Q: What does r²SCAN give for HoINa₂O₆ (P2₁/c, monoclinic)?
A: The electron effective mass for density of states calculations is 0.93 m_0, the 300 K effective density of conduction-band states N<sub>C</sub> is 2.2e+19 per cm³ and the energy difference between the first and second conduction bands is 0.00 eV.

Q: What does r²SCAN give for DyNaO₄Si (Pnma, orthorhombic)?
A: The electron effective mass for density of states calculations is 0.51 m_0, the 300 K effective density of conduction-band states N<sub>C</sub> is 9.2e+18 per cm³, the energy difference between the first and second conduction bands is 0.92 eV, the hole mass is 3.2 m_0, the hole density-of-states effective mass is 6.7 m_0 and the N<sub>v</sub> at room temperature is 4.4e+20 per cm³.

Task: estimate the r²SCAN result for tetragonal MnCaGe (#129).
Answer: electron effective mass for density of states calculations 0.77 m_0, 300 K effective density of conduction-band states N<sub>C</sub> 1.7e+19 per cm³, energy distance to the next-lowest conduction band with the same spin orientation 0.00 eV, hole mass 0.40 m_0, hole density-of-states effective mass 1.4 m_0 and N<sub>v</sub> at room temperature 4e+19 per cm³

Task: estimate the r2SCAN+U result for Ca4FeGa3O10 (P21/c).
Answer: electron effective mass for density of states calculations 18 m_0, 300 K effective density of conduction-band states N<sub>C</sub> 2e+21 per cm³, energy distance to the next-lowest conduction band with the same spin orientation 0.00 eV, hole mass 9.5 m_0, hole density-of-states effective mass 11 m_0 and N<sub>v</sub> at room temperature 9e+20 per cm³

Task: estimate the r2SCAN+rVV10 result for monoclinic ScAcTl<sub>2</sub>Te<sub>4</sub> (#10).
Answer: electron effective mass for density of states calculations 0.98 m_0, 300 K effective density of conduction-band states N<sub>C</sub> 2.4e+19 per cm³, energy difference between the first and second conduction bands 0.25 eV, hole mass 0.24 m_0, hole density-of-states effective mass 0.24 m_0 and N<sub>v</sub> at room temperature 2.9e+18 per cm³

Q: What does r2SCAN+U give for monoclinic MoMnSr<sub>2</sub>O<sub>6</sub> (#15)?
A: The electron effective mass for density of states calculations is 2.1 m_0, the 300 K effective density of conduction-band states N<sub>C</sub> is 7.5e+19 per cm³, the energy distance to the next-lowest conduction band with the same spin orientation is 0.11 eV, the hole mass is 0.87 m_0, the hole density-of-states effective mass is 4.2 m_0 and the N<sub>v</sub> at room temperature is 2.2e+20 per cm³.

Q: What does r²SCAN give for tetragonal ScAgCaF<sub>6</sub> (#102)?
A: The electron effective mass for density of states calculations is 0.68 m_0, the 300 K effective density of conduction-band states N<sub>C</sub> is 1.4e+19 per cm³, the energy difference between the first and second conduction bands is 0.76 eV, the hole mass is 7.1 m_0, the hole density-of-states effective mass is 22 m_0 and the N<sub>v</sub> at room temperature is 2.6e+21 per cm³.

Q: What does r²SCAN give for orthorhombic PbZnKRb (#38)?
A: The electron effective mass for density of states calculations is 0.47 m_0, the 300 K effective density of conduction-band states N<sub>C</sub> is 8.1e+18 per cm³, the energy difference between the first and second conduction bands is 0.15 eV, the hole mass is 0.99 m_0, the hole density-of-states effective mass is 1.1 m_0 and the N<sub>v</sub> at room temperature is 3e+19 per cm³.

Task: estimate the r²SCAN result for monoclinic SrIrF<sub>6</sub>·2H<sub>2</sub>O (#14).
Answer: electron effective mass for density of states calculations 19 m_0, 300 K effective density of conduction-band states N<sub>C</sub> 2.1e+21 per cm³, energy distance to the next-lowest conduction band with the same spin orientation 0.00 eV, energy distance to the bottom of the conduction band of opposite spin 2.54 eV, hole mass 13 m_0 and hole density-of-states effective mass 7.3 m_0

Task: estimate the r²SCAN result for tetragonal YGe<sub>2</sub>NbO<sub>8</sub> (#119).
Answer: electron effective mass for density of states calculations 5.3 m_0, 300 K effective density of conduction-band states N<sub>C</sub> 3e+20 per cm³, energy difference between the first and second conduction bands 0.93 eV, hole mass 3.2 m_0, hole density-of-states effective mass 4.9 m_0 and N<sub>v</sub> at room temperature 2.7e+20 per cm³

Task: estimate the r2SCAN+rVV10 result for rhombohedral Hg<sub>2</sub>NaKBr<sub>6</sub> (#148).
Answer: electron effective mass for density of states calculations 0.54 m_0, 300 K effective density of conduction-band states N<sub>C</sub> 9.9e+18 per cm³, energy difference between the first and second conduction bands 0.71 eV, hole mass 2.4 m_0, hole density-of-states effective mass 4.6 m_0 and N<sub>v</sub> at room temperature 2.4e+20 per cm³

Q: What does r²SCAN give for monoclinic Sr<sub>6</sub>CuC<sub>2</sub>N<sub>7</sub> (#14)?
A: The electron effective mass for density of states calculations is 1.2 m_0, the 300 K effective density of conduction-band states N<sub>C</sub> is 3.4e+19 per cm³, the energy difference between the first and second conduction bands is 0.00 eV, the hole mass is 9.8 m_0, the hole density-of-states effective mass is 13 m_0 and the N<sub>v</sub> at room temperature is 1.2e+21 per cm³.

Q: What does r2SCAN+rVV10 give for NH<sub>4</sub>Br phase III?
A: The electron effective mass for density of states calculations is 0.34 m_0, the 300 K effective density of conduction-band states N<sub>C</sub> is 5e+18 per cm³, the energy difference between the first and second conduction bands is 1.19 eV, the hole mass is 1.9 m_0, the hole density-of-states effective mass is 5.1 m_0 and the N<sub>v</sub> at room temperature is 2.9e+20 per cm³.

Q: What does r2SCAN+rVV10 give for monoclinic C<sub>13</sub>H<sub>18</sub>N<sub>2</sub>O (#4)?
A: The electron effective mass for density of states calculations is 7.7 m_0, the 300 K effective density of conduction-band states N<sub>C</sub> is 5.3e+20 per cm³, the energy difference between the first and second conduction bands is 0.01 eV, the hole mass is 11 m_0, the hole density-of-states effective mass is 12 m_0 and the N<sub>v</sub> at room temperature is 1.1e+21 per cm³.

Q: What does r²SCAN give for rhombohedral GaLiRb<sub>2</sub>F<sub>6</sub> (#166)?
A: The electron effective mass for density of states calculations is 0.60 m_0, the 300 K effective density of conduction-band states N<sub>C</sub> is 1.2e+19 per cm³, the energy difference between the first and second conduction bands is 1.20 eV, the hole mass is 12 m_0, the hole density-of-states effective mass is 12 m_0 and the N<sub>v</sub> at room temperature is 1e+21 per cm³.